tetragonal lithium iridium oxide (Li4IrO5) (No. 87) by DFT-r2SCAN → cell volume per atom 8.6 Å³ per atom